Simulation summary

monoclinic MnLiF4 (space group P2/c) / r2SCAN+rVV10 / total magnetic moment per atom: 0.0 μB/atom
LaCu2Ge2 (space group I4/mmm), (100) surface, 6.3 Å film / DFT-PBEsol / DOS near EF (about ±0.2 eV): 0.556 states/eV per atom